DFT results

BaPdP (P-6m2)
functional: DFT-r2SCAN
unit-cell volume (Z = 1): 73.25 Å³
volume per atom: 24.42 Å³

hafnium germanate (Cmmm)
functional: DFT (LDA)
unit-cell volume: 128.9 Å³
number of atoms in the cell: 12

YRuSi (P4/nmm)
functional: DFT-r2SCAN
unit-cell volume (Z = 2): 115.1 Å³
volume per atom: 19.18 Å³

NiCr (Pmma)
functional: AM05
unit-cell volume (Z = 2): 42.39 Å³